First-principles data

Ta7Mo2Sn (space group P4/nmm)
functional: r2SCAN+rVV10
cell volume V (Z = 2): 355.8 Å³